First-principles data

| Compound | Symmetry | Method | Bulk modulus [GPa] |
|---|---|---|---|
| silicon dicarbodiimide | Pn-3m | r²SCAN | 112 |